| Compound | Symmetry | Case | measured | Method | Remark | Result |
|---|---|---|---|---|---|---|
| Li2MgTi3Sb2Te3 | P63mc | - | - | r²SCAN | - | crystal density 5.24 g/cm3; formation energy with respect to competing phases 90 meV atom⁻¹; cohesive energy per atom 3.59 eV per atom; DOS(EF) 0.14 per eV per atom |
| CoFeF5 | Immm | - | - | r2SCAN+U | - | crystal density 3.82 g/cm3 |
| Cs2Pb3Br8 | C2/m | - | - | r2SCAN+rVV10 | elastically unstable | crystal density 4.53 g/cm3 |
| NaGeB3 | Pa-3 | - | - | r²SCAN | - | crystal density 3.48 g/cm3; formation energy with respect to competing phases 72 meV atom⁻¹; cohesive energy per atom 4.77 eV per atom |
| Sr26HgO27 | Fm-3m | spin-restricted | - | r²SCAN | - | crystal density 5.25 g/cm3; cohesive energy per atom 5.17 eV per atom |
| Ni3Bi2S2 | C2/m | - | Ni3Bi2S2 (parkerite, Pmc21): density = 8.4 g/cm³ | r²SCAN | - | crystal density 8.48 g/cm3; formation energy with respect to competing phases -10 meV atom⁻¹; cohesive energy per atom 3.81 eV per atom; DOS(EF) 0.29 per eV per atom |
| Ga2Sn2O5 | P21/c | - | - | r2SCAN+rVV10 | - | crystal density 6.35 g/cm3; formation energy with respect to competing phases 39 meV atom⁻¹; cohesive energy per atom 4.83 eV per atom |
| a-Se0.74Sb0.14In0.07Ge0.05 | - | - | - | r2SCAN+rVV10 | a learned potential made the glass | mass per unit volume 4.814 g/cm3; Young modulus 18.548 GPa; ⟨CN⟩ 2.607; mean nearest-neighbour bond distance 2.547 Å; per-atom formation energy -0.157 eV per atom |
| KMgSb | P4/nmm | - | - | r²SCAN | - | crystal density 3.21 g/cm3; formation energy with respect to competing phases -125 meV atom⁻¹; cohesive energy per atom 2.45 eV per atom |
| Ca2IrGe2 | C2/m | - | - | r²SCAN | - | crystal density 6.47 g/cm3; formation energy with respect to competing phases -1 meV atom⁻¹; cohesive energy per atom 4.57 eV per atom; DOS(EF) 0.35 per eV per atom |
| Sr2CrRuO6 | P63mc | - | - | r²SCAN | - | crystal density 5.73 g/cm3; cohesive energy per atom 5.44 eV per atom |
| La3AgMn4O12 | P2 | - | - | r2SCAN+U | - | crystal density 6.78 g/cm3 |
| CaTiVCo2Sb3 | P3m1 | - | - | r²SCAN | - | crystal density 6.50 g/cm3; formation energy with respect to competing phases 41 meV atom⁻¹; cohesive energy per atom 4.14 eV per atom |
| NiRh4Bi5 | Cmcm | - | - | r2SCAN+rVV10 | - | crystal density 12.05 g/cm3; formation energy with respect to competing phases 80 meV atom⁻¹; cohesive energy per atom 4.20 eV per atom; DOS(EF) 0.67 per eV per atom |
| RbNpS3 | Pm-3m | - | - | r2SCAN+rVV10 | - | crystal density 5.03 g/cm3 |
| Pt2WO5 | C2/m | - | - | r²SCAN | - | crystal density 10.44 g/cm3; formation energy with respect to competing phases 207 meV atom⁻¹; cohesive energy per atom 5.39 eV per atom; DOS(EF) 0.19 per eV per atom |
| BeCu2SiTeSe3 | Pm | - | - | GGA-PBEsol | - | crystal density 5.255 g/cm3; mean nearest-neighbour (NN) spacing 2.303 Å; unit cell dimension a 6.708 Å; unit-cell parameter b 7.808 Å; cell parameter along the c axis 6.750 Å; ∠(a, c) of the conventional cell 109.1 deg |
| amorphous silicon aluminum oxynitride (Si0.79Al0.21O0.55N0.897) | - | - | - | r2SCAN+rVV10 | a learned potential made the glass | mass per unit volume 2.887 g/cm3; Young modulus 184.380 GPa; avg. CN of cations 4.061; mean nearest-neighbour bond distance 1.739 Å; per-atom formation energy -1.748 eV per atom |
| Mn2Fe3GeSi2 | Cmcm | - | - | r²SCAN | - | crystal density 6.85 g/cm3; formation energy with respect to competing phases 41 meV atom⁻¹; cohesive energy per atom 4.44 eV per atom; DOS(EF) 0.42 per eV per atom |
| a-Si0.48Y0.36Al0.16O1.74 | - | - | - | r2SCAN+rVV10 | a learned potential made the glass | volumetric mass density 3.62 g/cm3 |
| Ta2Os6B | Fm-3m | - | - | r²SCAN | - | crystal density 19.90 g/cm3; formation energy with respect to competing phases 27 meV atom⁻¹; cohesive energy per atom 8.15 eV per atom; DOS(EF) 0.38 per eV per atom |
| Sc4ZnS2 | Cmcm | - | - | r²SCAN | - | crystal density 3.75 g/cm3; formation energy with respect to competing phases 8 meV atom⁻¹; cohesive energy per atom 4.69 eV per atom; DOS(EF) 0.73 per eV per atom |
| a-In0.66Al0.2Zn0.14O1.43 | - | - | - | r2SCAN+rVV10 | a learned potential made the glass | mass per unit volume 6.145 g/cm3; Young modulus 111.219 GPa; avg. CN of cations 5.291; mean nearest-neighbour bond distance 2.083 Å; per-atom formation energy -2.040 eV per atom |
| CuInSn2O6 | R3 | - | - | r²SCAN | - | crystal density 6.840 g/cm3; mean nearest-neighbour (NN) spacing 2.047 Å; unit cell dimension a 5.405 Å; cell parameter along the c axis 14.73 Å; mean distance between the tin site and the 6 closest atoms 2.089 Å |
| SnPBr | I41/a | - | - | r2SCAN+rVV10 | - | crystal density 4.29 g/cm3; formation energy with respect to competing phases 68 meV atom⁻¹; cohesive energy per atom 3.21 eV per atom |
| Hf2HgB3 | P-3m1 | - | - | r²SCAN | - | crystal density 12.86 g/cm3; formation energy with respect to competing phases 2 meV atom⁻¹; cohesive energy per atom 6.13 eV per atom; DOS(EF) 0.11 per eV per atom |
| Ag2CdZn3Ga2Se8 | P1 | - | - | r²SCAN | - | crystal density 5.48 g/cm3; formation energy with respect to competing phases 9 meV atom⁻¹; cohesive energy per atom 3.00 eV per atom |
| In3GaS6 | I4_1/amd | - | - | r2SCAN+rVV10 | - | crystal density 4.49 g/cm3; formation energy with respect to competing phases 18 meV atom⁻¹; cohesive energy per atom 3.71 eV per atom |
| Ga2TaO5 | P1 | - | - | r²SCAN | - | crystal density 7.17 g/cm3; formation energy with respect to competing phases 24 meV atom⁻¹; cohesive energy per atom 5.91 eV per atom |
| Li5MgHf18N24 | P-3m1 | - | - | r²SCAN | - | crystal density 11.26 g/cm3; formation energy with respect to competing phases 22 meV atom⁻¹; cohesive energy per atom 6.78 eV per atom; DOS(EF) 0.12 per eV per atom |
| Cs3TiF6 | I4/mmm | - | - | r²SCAN | - | crystal density 4.251 g/cm3; mean nearest-neighbour (NN) spacing 2.262 Å; unit cell dimension a 6.568 Å; cell parameter along the c axis 10.15 Å; mean distance between the titanium site and the 6 closest atoms 1.989 Å |
| Ta2O3 | R-3 | - | - | r2SCAN+rVV10 | - | crystal density 10.10 g/cm3; formation energy with respect to competing phases 43 meV atom⁻¹; cohesive energy per atom 7.67 eV per atom |